Sc2IrPd in P4/mmm was studied in r2SCAN meta-GGA, where its N(E_F) equals 0.40 per eV per atom.

Within r²SCAN+rVV10, Y2MnCo in R3m is found to have a N(E_F) of 0.48 per eV per atom.

Mg2IrSi2 in C2/m was studied in r2SCAN meta-GGA, where its N(E_F) equals 0.26 per eV per atom.

Within r2SCAN meta-GGA, ScRhIr2B2 in Cmmm is found to have a N(E_F) of 0.24 per eV per atom.

Within r2SCAN meta-GGA, LiBaTl4 in Cmcm is found to have a N(E_F) of 0.45 per eV per atom.

Within r2SCAN meta-GGA, CaY3Mg8 in P3m1 is found to have a N(E_F) of 0.76 per eV per atom.

Within r2SCAN meta-GGA, Sc5ZrIn2 in Pbam is found to have a N(E_F) of 0.71 per eV per atom.

Within r2SCAN meta-GGA, NiRuAs4 in P2/m is found to have a N(E_F) of 0.31 per eV per atom.

TaNiRhPt in I-4m2 was studied in r2SCAN meta-GGA, where its N(E_F) equals 0.70 per eV per atom.

Within r2SCAN meta-GGA, TiAg3Zn12 in P4/mmm is found to have a N(E_F) of 0.28 per eV per atom.

RbLa2Cl6 in C2/c was studied in r²SCAN+rVV10, where its N(E_F) equals 0.11 per eV per atom.

Within r2SCAN meta-GGA, RhPt3Ga2 in Pmc21 is found to have a N(E_F) of 0.42 per eV per atom.

Mg4Ni2GaAl in P-6m2 was studied in r2SCAN meta-GGA, where its N(E_F) equals 0.32 per eV per atom.

NbNi4Pd in F-43m was studied in r2SCAN meta-GGA, where its N(E_F) equals 0.51 per eV per atom.

Within r2SCAN meta-GGA, Ca2Ir2Zn3In in Cm is found to have a N(E_F) of 0.39 per eV per atom.

Within r2SCAN meta-GGA, Mg5Pd2 in P6_3/mmc is found to have a N(E_F) of 0.38 per eV per atom.

Within r²SCAN+rVV10, NaTeI4 in I-4m2 is found to have a N(E_F) of 0.16 per eV per atom.

Ti4CrSb2 in I4/mcm was studied in r2SCAN meta-GGA, where its N(E_F) equals 0.28 per eV per atom.

Within r2SCAN meta-GGA, Y3ScP4 in P2/c is found to have a N(E_F) of 0.080 per eV per atom.

Eu4Sb2O in I4/mmm was studied in r²SCAN+rVV10, where its N(E_F) equals 0.075 per eV per atom.

Sr4Mg3Rh2 in C2/m was studied in r2SCAN meta-GGA, where its N(E_F) equals 0.65 per eV per atom.

Na3CeRh2Se6 in C2/m was studied in r2SCAN meta-GGA, where its N(E_F) equals 0.31 per eV per atom.

Zr2AlSe in Cmcm was studied in r2SCAN meta-GGA, where its N(E_F) equals 0.43 per eV per atom.

Rb5Au4 in P2_1/c was studied in r2SCAN meta-GGA, where its N(E_F) equals 0.50 per eV per atom.